With DFT (r2SCAN), we obtain for C2 Co2 La1 (#139) a Co–C nearest-neighbor distance of 1.94 angstrom and a La–C nearest-neighbor distance of 2.93 angstrom.
With DFT (LDA), we obtain for Ba1 O5 Si1 Sr2 (#69) (remark: doubtful: it includes the strain energy of another functional's geometry) a ΔE_mix vs. I4/mcm Ba3SiO5 and I4/mcm Sr3SiO5 of 49.72 meV atom⁻¹.
Calculations on As1 Ba2 Ca2 O1 Sb1 (#107) with r²SCAN+rVV10 yield a principal component of the electric field gradient at the oxygen site of 0.85 ×10²¹ V/m², an asymmetry parameter of the electric field gradient at O of 0.00, a modulus of the oxygen nuclear quadrupole coupling e²Qq/h of 0.523 MHz and a maximum oxygen nuclear quadrupole resonance (NQR) frequency of 0.157 MHz.
Calculations on Ga2 In1 N3 (#9) (absolute temperature 600 K) with DFT (r2SCAN) yield a wavenumber below which vibrational modes carry 50% of the heat current of 82 1/cm and a wavenumber below which vibrational modes carry 90% of the heat current of 204 1/cm.
Calculations on Br1 Cs2 I5 Zr1 (#107) with r²SCAN+rVV10 yield a calculated min. direct gap (incl. SOC) of 1.77 eV.
Calculations on ordered VI0.5Br1.5 (#12) with r²SCAN+U+rVV10 yield an average volume per atom of 28 Å³ per atom.
With DFT (r2SCAN), we obtain for Mn1 Pt3 Sc2 Si4 (#115) a ħω_p of 2.72 eV, a vF,rms of 3.65 ×10⁵ m/s, a product of electrical resistivity ρ and carrier mean free path λ of 26.7 ×10⁻¹⁶ Ω m², a ħω_p,min of 2.14 eV, a max. plasma freq. of 2.97 eV and a ρλ along the most favorable axis of 23.5 ×10⁻¹⁶ Ω m².
Calculations on Cl1 Rh1 Se3 Si1 (#12) with r²SCAN+rVV10 yield a crystallographic density Dx of 4.71 g/cm³, an E_compound − E_competing phases of 18 meV atom⁻¹ and an energy of cohesion of 4.06 eV atom⁻¹.
With DFT (r2SCAN), we obtain for C1 Ge3 Sn8 (#156) (ε_biax = +3% in the (0001) plane) a strain perpendicular to the (0001) plane of -1.407 %.
Calculations on O12 Ta1 Y6 (#148) with r²SCAN+rVV10 yield a total magnetic moment per atom of 0.1 μ_B/atom.
Calculations on SrCrO4 (P21/c) with optB86b-vdW yield a formation enthalpy of -2.6 eV atom⁻¹. Experimentally, it has a formation enthalpy of -1435 kJ/mol, or -2.479 eV/atom (monoclinic).
With DFT (r2SCAN), we obtain for Ru6Al4CuNi (P3m1) (on the lattice of Ru6Co4CuNi) a mean NN distance of 2.504 angstrom and a mean Al-site bond distance (CN = 12) of 2.612 angstrom.